Computed values

LiO$_{8}$PrW$_{2}$ (P$\bar{1}$, #2) by r2SCAN => energy of formation -2.73 eV/atom
AsCu$_{2}$GaSe$_{4}$ (I$\bar{4}$, #82) by HSE06 => energy of formation -0.31 eV/atom
SrLaMnN4 (P21/m) by r2SCAN => energy of formation -0.91 eV/atom
Cu$_{5}$Ni$_{2}$Pd (I4/mmm, #139) by PBEsol => energy of formation -0.02 eV/atom